Simulation summary

[r2SCAN meta-GGA] CaRh2P2 [#154]: bulk over shear modulus = 2.46, longitudinal sound speed = 5.89 km/s, transverse sound speed = 3.02 km/s, mean sound speed = 3.38 km/s, Debye temperature = 387 K, minimum lattice thermal conductivity = 0.98 W/(m K)
[r2SCAN meta-GGA] YPtZn [Cmcm] (remark: metallic, and in good metals electrons carry most of the heat): bulk over shear modulus = 2.49, longitudinal sound speed = 4.19 km/s, transverse sound speed = 2.14 km/s, mean sound speed = 2.40 km/s, Debye temperature = 266 K, minimum lattice thermal conductivity = 0.65 W/(m K)
[r2SCAN meta-GGA] TiPd6Bi [#123] (remark: metallic, and in good metals electrons carry most of the heat): bulk over shear modulus = 2.85, longitudinal sound speed = 4.50 km/s, transverse sound speed = 2.20 km/s, mean sound speed = 2.47 km/s, Debye temperature = 292 K, minimum lattice thermal conductivity = 0.78 W/(m K)
[r²SCAN+rVV10] C9H7Mo2N7O6 [P-1]: bulk over shear modulus = 2.00, longitudinal sound speed = 3.66 km/s, transverse sound speed = 2.00 km/s, mean sound speed = 2.23 km/s, Debye temperature = 300 K, minimum lattice thermal conductivity = 0.87 W/(m K)
[r2SCAN meta-GGA] LiAsF6 [#148]: bulk over shear modulus = 1.03, longitudinal sound speed = 3.80 km/s, transverse sound speed = 2.47 km/s, mean sound speed = 2.71 km/s, Debye temperature = 357 K, minimum lattice thermal conductivity = 0.95 W/(m K)
[r²SCAN+U] Mg3VO4 [#221]: bulk over shear modulus = 1.34, longitudinal sound speed = 9.15 km/s, transverse sound speed = 5.59 km/s, mean sound speed = 6.17 km/s, Debye temperature = 866 K, minimum lattice thermal conductivity = 2.5 W/(m K)
[r2SCAN meta-GGA] La2MgGe [P4/mmm] (remark: metallic, and in good metals electrons carry most of the heat): bulk over shear modulus = 2.07, longitudinal sound speed = 3.83 km/s, transverse sound speed = 2.08 km/s, mean sound speed = 2.32 km/s, Debye temperature = 226 K, minimum lattice thermal conductivity = 0.48 W/(m K)
[r2SCAN meta-GGA] Y6SbP4 [#63] (remark: metallic, and in good metals electrons carry most of the heat): bulk over shear modulus = 1.65, longitudinal sound speed = 5.48 km/s, transverse sound speed = 3.17 km/s, mean sound speed = 3.52 km/s, Debye temperature = 359 K, minimum lattice thermal conductivity = 0.77 W/(m K)
[r2SCAN meta-GGA] Ti2RhGe2 [P4/mbm] (remark: metallic, and in good metals electrons carry most of the heat): bulk over shear modulus = 1.67, longitudinal sound speed = 6.32 km/s, transverse sound speed = 3.64 km/s, mean sound speed = 4.05 km/s, Debye temperature = 483 K, minimum lattice thermal conductivity = 1.2 W/(m K)
[r2SCAN meta-GGA] Ba3CuAu3 [#44] (remark: metallic, and in good metals electrons carry most of the heat): bulk over shear modulus = 2.18, longitudinal sound speed = 2.60 km/s, transverse sound speed = 1.39 km/s, mean sound speed = 1.55 km/s, Debye temperature = 147 K, minimum lattice thermal conductivity = 0.30 W/(m K)
[r²SCAN+rVV10] LiSrBi [Pnma]: bulk over shear modulus = 1.26, longitudinal sound speed = 3.42 km/s, transverse sound speed = 2.12 km/s, mean sound speed = 2.34 km/s, Debye temperature = 228 K, minimum lattice thermal conductivity = 0.46 W/(m K)
[r2SCAN meta-GGA] Ca2InGa6 [#164] (remark: metallic, and in good metals electrons carry most of the heat): bulk over shear modulus = 2.51, longitudinal sound speed = 3.98 km/s, transverse sound speed = 2.03 km/s, mean sound speed = 2.28 km/s, Debye temperature = 247 K, minimum lattice thermal conductivity = 0.59 W/(m K)